DFT results

AgAlO8Si3 (P-1); r²SCAN; elastic constant (C11): 181 GPa; elastic constant (C12): 57.9 GPa; elastic constant (C13): 37.9 GPa; elastic constant (C22): 160 GPa; elastic constant (C23): 64.9 GPa; elastic constant (C33): 102 GPa
F7LaTi (P21/c); HSE06; calculated least direct gap: 6.72 eV; calculated band gap with spin-orbit coupling: 6.71 eV
amorphous Hf0.75Si0.09Zr0.09Ta0.07O2.04; r²SCAN+rVV10 (remark: a learned potential made the glass); Cahill-Pohl minimum thermal conductivity at 300 K: 0.93 W/(m K); Cahill-Pohl minimum thermal conductivity at high temperature: 1.0 W/(m K); longitudinal speed of sound: 4.85 km/s; transverse speed of sound: 2.52 km/s
wurtzite GaN (P63mc), Fe on Ga's site next to Si on Ga's site; HSE06; binding energy (positive if they attract) (Fermi level at the valence band's top): 0.03 eV; binding energy (positive if they attract) (Fermi level at mid-gap): 0.03 eV; binding energy (positive if they attract) (Fermi level at the conduction band's bottom): 0.60 eV; binding energy (positive if they attract) (between neutral defects): 1.05 eV
CoCuTiW (Pm); GGA-PBEsol (remark: doubtful); largest spin moment on one atom: 0.132 μB
BaO4PRb (Pnma), temp. 300 K; r²SCAN; lattice thermal conductivity: 1.2 W/(m K); isotopically pure lattice thermal conductivity: 1.2 W/(m K); lattice thermal conductivity in 100 nm grains: 1.0 W/(m K); lattice thermal diffusivity: 0.62 mm²/s; isochoric heat capacity: 1.90 MJ/(m³ K)
Ag5Cl12Os2 (P-1), 189Os Mössbauer spectrum; r²SCAN+rVV10; isomer shift against a source of ¹⁸⁹Ir (Os): -0.41 mm/s
FeNb2NiSn2 (I-42d); r²SCAN; static permittivity: 38.3
amorphous Co52Fe36B12; r²SCAN (remark: a learned potential made the glass); density: 8.09 g/cm³
ordered InSe0.75S0.25 (R3m), (0001) in-plane biaxial strain of +2%, no out-of-plane cell relaxation; HSE06+D3(BJ); lowest optical phonon at the zone centre (negative if imaginary): 21.02 cm⁻¹
Ge2Pt5 (C2/c); r²SCAN; bulk modulus: 193 GPa
Br6HfMn (P-31c); HSE06; calculated least direct gap: 3.89 eV; calculated band gap with spin-orbit coupling: 3.76 eV
AlIn6Zr (P4/mmm); PET-MAD-S 1.6 (machine-learned potential); energy of formation: -0.08 eV per atom
Sc3PtN (Pnma); r²SCAN; field gradient Vzz (N): -0.16 ×10²¹ V/m²; field gradient's asymmetry (N): 0.93; quadrupole coupling size (N): 0.077 MHz; highest NQR line (N): 0.076 MHz
amorphous Ta–O (28.6 at.% Ta and 71.4 at.% O), electrons trapped by the film itself, arithmetic mean over sites; HSE06 (remark: this method missed its lab check; a learned potential made the glass); vertical level above valence band (charge -1 to 0): 3.78 eV; vertical level below conduction band (charge -1 to 0): 1.10 eV; vertical level above valence band (charge -2 to -1): 3.85 eV; vertical level below conduction band (charge -2 to -1): 1.04 eV
AgAs3Ba2Pt4 (P-4m2); r²SCAN; electrons per atom (filled shells, As 4s): 1.7; band centre from the Fermi level (filled shells, As 4s): -11.55 eV; electrons per atom (filled shells, As 4p): 3.8; band centre from the Fermi level (filled shells, As 4p): -4.02 eV
AmClO (P4/nmm), under uniaxial strain of +2.25% in the [110] direction, other dimensions fixed; PBEsol+SOC; largest spin moment on one atom: 5.654 μB; largest orbital moment on one atom, in size: 1.503 μB
Y2ScVO6 (R3); r²SCAN+U; electrons per atom (filled shells, Y 4d): 1.2; band centre from the valence band top (filled shells, Y 4d): -4.35 eV; electrons per atom (filled shells, Sc 3d): 1.2; band centre from the valence band top (filled shells, Sc 3d): -4.31 eV; electrons per atom (filled shells, V 3d): 3.1; band centre from the valence band top (filled shells, V 3d): -2.22 eV
Cl2FInMn (P4/mmm); HSE06; calculated least direct gap: 2.49 eV
BaF7Ta (P21/m), temp. 300 K; r²SCAN; lattice thermal conductivity: 0.78 W/(m K); isotopically pure lattice thermal conductivity: 0.78 W/(m K); lattice thermal conductivity in 100 nm grains: 0.75 W/(m K); lattice thermal diffusivity: 0.33 mm²/s; isochoric heat capacity: 2.38 MJ/(m³ K); heat capacity weighted anharmonic linewidth percent of frequency: 7.9
BaC2CaO6 (P21/m), vacancy on the Ba sublattice (V_Ba), growth conditions giving the lowest defect formation energy; r²SCAN with HSE06 band edges (remark: further charges may be stable); formation energy with Fermi level in mid gap: -0.71 eV
chalcopyrite CuAlS2 (I-42d); r²SCAN; electron Frohlich coupling: 0.396; electron polaron binding: 22 meV; electron polaron mass: 0.41 m_e; hole Frohlich coupling: 0.717; hole polaron binding: 39 meV; hole polaron mass: 1.3 m_e
monoclinic Ga2S3 (Cc); ensemble Monte Carlo (on r²SCAN's valleys corrected by HSE06); fall of the electrons' velocity between the field of its maximum and twice that field: 36 %; maximum drift velocity of electrons: 1.39 10⁷ cm/s; field at which electrons reach 90% of their maximum velocity: 60 kV/cm; electron mobility along the field by Monte Carlo: 270 cm²/(V s); field at the electrons' peak velocity: 81 kV/cm; mean energy of electrons at 100 kV/cm: 0.238 eV
B4Fe (Pnnm), substitutional P on the B site (P_B) (6-fold site), P doping level: 6.25%; GGA-PBEsol; lattice constant a: 4.630 Å; lattice constant b: 5.330 Å; lattice constant c: 2.994 Å; mean distance from the doped site to its nearest neighbour: 1.879 Å; change in volume per atom: 4.965 %